marcasite-type RuSb2 in Pnnm (element: Sb) was studied in r2SCAN+rVV10, harmonic, at constant volume, where its C_v (r2SCAN, harmonic, T = 298 K) equals 70.5 J/(mol K).